Computed values

We ran r2SCAN meta-GGA on the neutral point defect Ag(Au) (next to 8 Ag and 4 Au) in Au3Ag2 [I4/mmm] (25-atom simulation cell) and found that its mean outward shift of the defect site's first shell of neighbours is -0.001 Å and its largest shift of a host atom is 0.011 Å. We ran r2SCAN+D3(BJ) on the neutral point defect V(Se) (site 1 of 3) in ordered InSe0.75S0.25 [Pm] (32-atom simulation cell) and found that its mean outward shift of the defect site's first shell of neighbours is -0.318 Å and its largest shift of a host atom is 0.416 Å.